Computed values

orthorhombic Al$_{3}$NbW$_{2}$Ag$_{2}$ (space group Pmm2, No. 25), P = 3 GPa by LDA => electronic density of states near the Fermi level (within about 0.2 eV) 0.459 states/eV per atom